Computed values

SrCdSi (No. 194) was studied in PET-MAD-S 1.6 (machine-learned potential), where its volume of the conventional unit cell equals 158.8 Å³ and its number of atoms in the cell equals 6.